Calculated properties

- Zr2PN (P63/mmc): r2SCAN reflectance (λ = 450 nm) 51 %, reflectance (λ = 550 nm) 50 %, reflectance (λ = 633 nm) 55 %, reflectance (λ = 650 nm) 55 %